First-principles data

YZr2Co9 intermetallic (R3m), neutral yttrium on the cobalt site (site 5 of 5), 36-atom cell, chemical potentials of the pure elements
functional: PET-OMat-S (machine-learned potential)
formation energy: 2.43 eV

ScHfPt6 (P4/mmm), neutral Pt vacancy (next to 2 Hf, 8 Pt and 2 Sc), 32-atom cell, from the pure elements
functional: MACE-MPA-0 (machine-learned potential)
formation energy: 2.11 eV

GaAl4As5 (Imm2), neutral Al vacancy, Al-rich
functional: r2SCAN
formation energy: 4.54 eV

Fe2CoPt5 intermetallic (P4/mmm), neutral vacant iron site, iron-rich environment
functional: r2SCAN
formation energy: 1.56 eV

tungsten titanium molybdenum sulfide WTiMo2S8 (P3m1), neutral vacant sulfur site (site 2 of 8), 36-atom cell, chemical potentials of the pure elements
functional: r2SCAN
remark: doubtful: it includes the strain energy of another functional's geometry
formation energy: 3.11 eV

ruthenium aluminum boride Ru4Al3B2 (P4/mmm), neutral aluminum on the boron site, 36-atom cell, chemical potentials of the pure elements
functional: SevenNet-l3i5 (machine-learned potential)
formation energy: 1.12 eV

LaYAgZn intermetallic (P4mm), neutral vacant yttrium site, 32-atom cell, chemical potentials of the pure elements
functional: SOGGA
remark: doubtful: it includes the strain energy of another functional's geometry
formation energy: 2.51 eV

ordered SrZr0.5Ti0.5O3 (C2/m), neutral titanium on the zirconium site, 40-atom cell, chemical potentials of the pure elements
functional: r2SCAN
formation energy: 0.85 eV

dysprosium oxysulfide (Dy2O2S) (P-3m1), neutral vacant dysprosium site, dysprosium-rich environment
functional: r2SCAN
formation energy: 12.15 eV

CaCu2Zn9 intermetallic (P6/mmm), neutral copper interstitial, 36-atom cell, chemical potentials of the pure elements
functional: PBEsol
formation energy: 0.59 eV

Ge2As2Te5 (P-3m1), neutral vacant arsenic site, arsenic-rich environment
functional: r2SCAN+rVV10
remark: Another defect let the crystal relax to a form that is 4 meV per atom lower, so the crystal is unstable at 0 K, and these numbers are for the undistorted form
formation energy: -0.05 eV

CdBe2Se3 (Fdd2), neutral Se vacancy, Se-rich
functional: HSE06
formation energy: 2.98 eV

MnPd2 intermetallic (Pnma), neutral vacant manganese site, manganese-rich environment
functional: r2SCAN
formation energy: 2.67 eV

rubidium nickel oxide Rb4NiO4 (C2/m), neutral vacant nickel site, 36-atom cell, chemical potentials of the pure elements
functional: r2SCAN
remark: doubtful: it includes the strain energy of another functional's geometry
formation energy: 5.76 eV

Ta2Fe3Sn intermetallic (P63/mmc), neutral tantalum on the tin site, 36-atom cell, chemical potentials of the pure elements
functional: PBEsol
formation energy: -0.20 eV

Hf3Zr2C5 (I4/mmm), neutral Hf vacancy (site 2 of 2), 50-atom cell, from the pure elements
functional: r2SCAN
formation energy: 9.65 eV

Ta5CN4 (P-6m2), neutral vacant tantalum site (site 1 of 3), 40-atom cell, chemical potentials of the pure elements
functional: HSE06
remark: doubtful: it includes the strain energy of another functional's geometry
formation energy: 4.36 eV

Zn7SSe6 (Imm2), neutral vacant zinc site (site 2 of 4), 28-atom cell, chemical potentials of the pure elements
functional: optB88-vdW
remark: doubtful: it includes the strain energy of another functional's geometry
formation energy: 3.36 eV

barium tantalum oxide Ba2TaO4 (I4/mmm), neutral vacant barium site, 35-atom cell, chemical potentials of the pure elements
functional: PBEsol
formation energy: 0.82 eV

SrMgCu2 (P63/mmc), neutral Cu interstitial, 32-atom cell, from the pure elements
functional: PET-MAD-S 1.6 (machine-learned potential)
formation energy: 0.72 eV

barium nitride hydride (Ba2NH) (R3m), neutral vacant hydrogen site, 28-atom cell, chemical potentials of the pure elements
functional: r2SCAN
formation energy: 1.02 eV

NaTb3Se4 (Pm-3m), neutral Se vacancy, Se-rich
functional: r2SCAN+rVV10
formation energy: 4.72 eV

manganese bromide (MnBr2) (P63mc), neutral vacant manganese site, Br-rich environment, 24 atoms per supercell
functional: MACE-MPA-0 (machine-learned potential)
remark: doubtful: it includes the strain energy of another functional's geometry
formation energy: -1.14 eV

zirconium cobalt germanide Zr4Co7Ge6 (Im-3m), neutral vacant germanium site, 34-atom cell, chemical potentials of the pure elements
functional: HSE06
remark: doubtful: it includes the strain energy of another functional's geometry
formation energy: 2.93 eV

manganese iron chromium nitride Mn5FeCr6N12 (P4/mmm), neutral vacant nitrogen site, nitrogen-rich environment
functional: r2SCAN
formation energy: 0.63 eV

LiSrCdAsS (P-3m1), neutral S vacancy, S-rich
functional: r2SCAN+rVV10
formation energy: 5.21 eV

La2IrIn8 (P4/mmm), neutral In interstitial, 33-atom cell, from the pure elements
functional: PET-OMat-S (machine-learned potential)
formation energy: 1.03 eV

Ca2GeS4 (P21), neutral Ca vacancy (site 1 of 2), 28-atom cell, from the pure elements
functional: PET-OMat-S (machine-learned potential)
formation energy: 5.35 eV

Ni2SbTe2 (P63/mmc), neutral Ni vacancy, Ni-rich
functional: r2SCAN+rVV10
formation energy: 1.16 eV

strontium calcium yttrium selenide SrCa2YSe4 (P2/m), neutral vacant strontium site, 32-atom cell, chemical potentials of the pure elements
functional: PET-OMat-S (machine-learned potential)
formation energy: 1.57 eV

barium titanium lead oxide Ba3Ti2PbO9 (P-3m1), neutral lead on the titanium site, 30-atom cell, chemical potentials of the pure elements
functional: r2SCAN+rVV10
formation energy: 7.87 eV

iron germanide (FeGe) (C2/m), neutral vacant germanium site, Ge-rich chemical potentials, position 4i, (x, y, z) = (0.19, 0, 0.86)
functional: r2SCAN
remark: ends as Fe on Ge's site beside a vacancy of Fe
formation energy: 0.87 eV